Calculated properties

| Compound | Space group | Theory | Remark | Energy of mixing from Au4InSnSb2 and Au4InPbSb2 in the I4/mmm structure [meV/atom] |
|---|---|---|---|---|
| Au₈In₂SnPbSb₄ | No. 65 | r²SCAN+SOC | doubtful: it includes the strain energy of another functional's geometry | -2.324 |